Simulation summary

GaCuZr (#194) | DFT (r2SCAN) | permittivity at 633 nm (ε1): 0.37 | permittivity at 633 nm (ε2): 14
Al3RhSc2YSi2 (#38) | DFT (r2SCAN) | permittivity at 633 nm (ε1): 9.1 | permittivity at 633 nm (ε2): 20